Simulation summary

Ni<sub>3</sub>RuSi<sub>4</sub> (Pm, no. 6) by r²SCAN -> bulk elastic modulus 196 GPa
LaZrNi<sub>2</sub>As<sub>2</sub> (P-3m1, no. 164) by r²SCAN -> NN Ni–As separation 2.31 angstrom, NN Zr–Ni separation 2.82 angstrom, NN La–As separation 3.13 angstrom
Y<sub>2</sub>Pt<sub>4</sub>P<sub>3</sub> (I-4m2, no. 119) by r²SCAN -> V<sub>zz</sub>(Y) -1.48 ×10²¹ V/m², asymmetry parameter η of the Y EFG tensor 0.89
stillwellite-type PrGeBO5 (P31) by r²SCAN -> Fröhlich coupling constant α for electrons 2.19, electron polaron binding energy 142 meV, electron polaron mass 0.80 mₑ, Fröhlich polaron coupling constant for holes 7.61, average LO phonon energy 63 meV
LaScS<sub>2</sub> (R3m, no. 160) by r²SCAN -> Im ε<sub>inter</sub> at ħω = 3 eV 2.2, Im ε<sub>inter</sub> at ħω = 5 eV 6.9
Pb<sub>3</sub>Si<sub>11</sub> (I-4m2, no. 119) by PBEsol (remark: metallic, and in good metals electrons carry most of the heat; the lattice part leaves out scattering by electrons, so may be too high) -> lowest zone-center optical phonon frequency (negative if imaginary) 32.57 1/cm, lattice thermal conductivity (κ<sub>xx</sub> + κ<sub>yy</sub> + κ<sub>zz</sub>)/3 at 300 K 15.13 W/(m K), 300 K lattice thermal conductivity (LTC) transverse to the c axis 20.36 W/(m K), direction-averaged lattice contribution to the thermal conductivity at 300 K with every element isotopically pure 15.48 W/(m K)
InAl<sub>3</sub>Sb<sub>4</sub> (Pmm2, no. 25), [100] axis strained by +1.6%, remaining dimensions unchanged by PBE0 -> theoretical band gap 2.02 eV
Au<sub>2</sub>AgSb (Pmmm, no. 47) by r²SCAN -> bulk elastic modulus 98 GPa
CaHfRu<sub>6</sub>B<sub>4</sub> (Pmmm, no. 47) by r²SCAN -> Ca 3d PDOS at E<sub>F</sub> (states/eV/Ca atom) 0.089, Hf 5d PDOS at E<sub>F</sub> (states/eV/Hf atom) 0.33, Ru 4d PDOS at E<sub>F</sub> (states/eV/Ru atom) 0.96, B 2p PDOS at E<sub>F</sub> (states/eV/B atom) 0.12
CaYAgTe<sub>3</sub> (C2/m, no. 12) by r2SCAN+rVV10 -> energy above the ground-state hull 44 meV/atom, E<sub>coh</sub> per atom 4.19 eV per atom, crystallographic density D<sub>x</sub> 5.73 g/cc, formation energy E<sub>f</sub> calculated with spin–orbit coupling (SOC) -1.311 eV per atom
Mn<sub>2</sub>Fe<sub>2</sub>Ru (C2/m, no. 12) by r²SCAN -> largest local spin moment inside an integration sphere 3.49 μ_B
cesium uranyl chloride (Cs<sub>2</sub>UO<sub>2</sub>Cl<sub>4</sub>) (C2/m, no. 12) by r2SCAN and r2SCAN+rVV10 -> highest longitudinal-optic (LO) polar mode frequency 938 1/cm